{"compound": "CuPt-ordered GaAlAs2", "space_group": "R3m", "method": "r²SCAN", "unit cell volume (hexagonal axes, 12 atoms) [Å³]": 280.6}